Computed values

Compound & Space group & Functional & V$_{zz}$ at the K nucleus [×10²¹ V/m²] & η of the EFG at K & Absolute value of the nuclear quadrupole coupling constant of potassium [MHz] & Highest NQR transition frequency for K [MHz] & V$_{zz}$ at the Ga nucleus [×10²¹ V/m²] & η of the EFG at Ga \\
\hline
GaKO$_{12}$P$_{4}$ & C2/m, No. 12 & r2SCAN & 1.08 & 0.92 & 1.58 & 0.895 & -2.85 & 0.81 \\